Calculated properties

Q: What does r2SCAN+rVV10 and r2SCAN give for Se5 Te1 (C2, #5)?
A: The position of the strongest Raman peak is 210 cm^-1, the percentage of the total Raman spectral area in the strongest line is 42, the Raman scattering efficiency of the most intense mode is 81000 ×10⁻⁹ per cm per sr, the total Raman scattering efficiency is 190000 ×10⁻⁹ per cm per sr and the isotropic average of the electronic dielectric tensor is 12.86.